First-principles data

r2SCAN+rVV10 predicts that cubic NiSi$_{2}$(110) on top of rhombohedral BiAlO$_{3}$(11$\bar{2}$0) has a shortest interatomic distance across the interface of 1.68 Å.